Simulation summary

Mg$_6$RuIn$_2$ (space group P-62m) / MACE-MPA-0 (machine-learned potential) / B$_0$ 45 GPa
BaTb$_2$O$_4$ (space group Pnma) / DFT-r2SCAN / B$_0$ 124 GPa